DFT results

## ZrVCo2 in Pnma
r2SCAN meta-GGA results
ΔE_hull: 166 meV per atom
cohesive energy of the solid: 5.02 eV per atom
density of states at the Fermi level: 0.70 per eV per atom
bare Sommerfeld coefficient: 6.60 mJ/(mol K²)
theoretical density: 7.76 g/cm^3